Simulation summary

With r2SCAN+rVV10, we obtain for C6H8Cl3NO (P21/c) an electron density of states mass of 5.8 m_e, an effective density of conduction states at 300 K of 3.5e+20 per cm³, a distance to the next conduction band of 0.00 eV, a hole mass of 3.4 m_e, a hole density of states mass of 4.8 m_e and an effective density of valence states at 300 K of 2.6e+20 per cm³.